Calculated properties

formula & space group & theory & remark & result \\
\hline
Ba3Sc4O9 & R-3m & SevenNet-0 (machine-learned potential) & - & unit cell volume (hexagonal axes) 712.2 Å³; number of formula units Z 3; volume per atom 14.84 Å³ \\
YNi2B2C & I4/mmm & MS2 & - & unit cell volume 128.3 Å³; number of atoms in the cell 12 \\
Zn2InPN4 & I-4 & optB86b-vdW+U & - & unit cell volume 183.1 Å³; number of atoms in the cell 16 \\
TiAlSb & P4/nmm & r2SCAN+SOC & - & volume of the conventional unit cell (Z = 2) 116.7 Å³; volume per atom 19.46 Å³ \\
YZnAl & P6_3/mmc & SevenNet-0 (machine-learned potential) & - & unit-cell volume (Z = 2) 124.9 Å³ \\
InCuO & Cmme & MACE-MPA-0 (machine-learned potential) & - & volume of the conventional unit cell (Z = 4) 212.0 Å³ \\
Fe9Ir3B4 & Pm & DFT-r2SCAN & - & unit cell volume 169.1 Å³; number of atoms in the cell 16; volume per atom 10.57 Å³ \\
BaAg2Sn2 & I4/mmm & PET-OMAD-S (machine-learned potential) & - & unit-cell volume 259.8 Å³; number of atoms in the cell 10; volume per atom 25.98 Å³ \\
Rb2AgIrBr6 & Fm-3m & DFT-r2SCAN & - & conventional cell volume (Z = 4) 1200 Å³; volume per atom 30.01 Å³ \\
HfSe2S & P2_1/m & r2SCAN+rVV10 & - & cell volume V 178.3 Å³; number of atoms in the cell 8 \\
In2Ga2P3Sb & Cm & DFT-PBE & - & cell volume 410.0 Å³; number of formula units Z 2 \\
TiV2RuO6 & R3 & DFT-PBEsol & - & cell volume V (hexagonal axes) 297.5 Å³; number of formula units Z 3 \\
HfZnAl2 & P4/mmm & SG4 & - & unit-cell volume 64.87 Å³; number of atoms in the cell 4 \\
HgCdTe2 & P-4m2 & DFT (LDA) & - & conventional cell volume 135.1 Å³; number of atoms in the cell 4; volume per atom 33.77 Å³ \\
W4TiCN4 & P3m1 & SevenNet-l3i5 (machine-learned potential) & - & volume of the unit cell (Z = 1) 103.0 Å³; volume per atom 10.30 Å³ \\
MgAuPd2 & P4/mmm & EAM (force field) & - & volume of the unit cell (Z = 1) 66.17 Å³ \\
RbK2OCl & P4/mbm & r2SCAN-L & - & unit cell volume (10 atoms) 274.7 Å³ \\
C28H22N2O18Sm2 & P-1 & r2SCAN+rVV10 & - & unit cell volume (72 atoms) 693.4 Å³ \\
CuScF2Br2 & P4mm & PBE+D3(BJ) & - & unit cell volume (Z = 1) 111.0 Å³ \\
copper(I) chromite & Cmcm & MACE-MPA-0+D3(BJ) (machine-learned potential) & doubtful & conventional cell volume 179.8 Å³; number of atoms in the cell 16; volume per atom 11.24 Å³ \\
BiAs5Sb2Se4Te8 & Pm & HSE06+D3 & - & cell volume (Z = 1) 570.3 Å³; volume per atom 28.52 Å³ \\
GaAlNP & R3m & DFT-r2SCAN & - & volume of the unit cell (hexagonal axes, Z = 3) 184.1 Å³; volume per atom 15.34 Å³ \\
4H-zinc(II) sulfide & - & DFT-PBEsol & - & unit cell volume 154.0 Å³; number of atoms in the cell 8 \\
B6N5Sb & Pmm2 & DFT-r2SCAN & - & cell volume V (12 atoms) 92.36 Å³ \\
IrRh2Al3 & P4/mmm & DFT-PBEsol & - & conventional cell volume (6 atoms) 79.22 Å³ \\
Sr2CoAuC & P4/mmm & DFT-HSE06 & - & unit cell volume (5 atoms) 108.4 Å³ \\
Sn3SiO8 & P3m1 & MACE-MPA-0 (machine-learned potential) & - & unit cell volume (12 atoms) 312.8 Å³; volume per atom 26.07 Å³ \\
ZrNbC2 & P4/mmm & DFT-PBEsol & - & volume of the conventional unit cell 47.37 Å³; number of atoms in the cell 4 \\
Mn3AlC & Pm-3m & MACE-MPA-0 (machine-learned potential) & - & conventional cell volume 56.47 Å³; number of atoms in the cell 5 \\
HfNbIr2Si2 & P2_1/m & DFT-r2SCAN & - & volume of the unit cell 183.0 Å³; number of formula units Z 2 \\
rocksalt nickel monohydride & - & DFT-r2SCAN & - & volume of the unit cell 50.01 Å³; number of formula units Z 4; volume per atom 6.251 Å³ \\
SrBi2O4 & C2/m & rVV10 & - & cell volume V (Z = 4) 518.0 Å³ \\